| formula | space group | theory | remark | total spin moment [μB/formula unit] |
|---|---|---|---|---|
| Pb2TiO(AsO4)2 | C2/c | HSE06 | - | 0.00 |
| BiCa2CrO6 | Cmc21 | r²SCAN | the magnetic order is undecided | 1.0 |
| FeO4RbSi | Pna21 | PBE+U | - | 0.00 |
| Hf2NbO8V | I-4 | AM05 | another spin order may be lower | 2.00 |
| Cr5GaSe8 | C2/m | r²SCAN | - | 15.00 |
| Ag2Ga2STe3 | C2 | r2SCAN+rVV10 | - | 0.00 |
| AuNTi2Zr | P4/mmm | r²SCAN | - | 0.00 |
| YGe2 | I41/amd | r²SCAN | - | 0.00 |
| Ti2TaO6 | C2/m | r2SCAN+U | - | 0.00 |
| Ca2Cu6La | Imma | r²SCAN | - | 0.00 |
| Ir3La2NiSi4 | P-4m2 | r²SCAN | - | 0.00 |
| manganese aluminum boride MAB phase | - | LDA | other calculations of this phase find no net moment | 0.59 |
| Fe5Ni2PdPt2 | Pmmm | r²SCAN | another spin order may be lower | 17.38 |
| Fe6BC | Pmc21 | r²SCAN | - | 14.13 |
| I2Mg2Te | R-3m | HSE06+D3 | - | 0.00 |
| Gd2O5Ta | P42/m | r²SCAN | the magnetic order is undecided | 0.00 |